Computed values

Li2Si2O5 in Ccc2 / DFT (r2SCAN) / Miller ratio 0.042 pm/V